Simulation summary

Crystal & Space group & Method & Net moment per formula unit [μB] \\
\hline
CeCoNiAl & P63mc & DFT-r2SCAN & 0.00 \\